{"compound": "Ca2Se4Sn", "space_group": "Cmmm, No. 65", "method": "r2SCAN+rVV10", "conventional cell volume [Å³]": 394.4, "number of formula units Z": 2}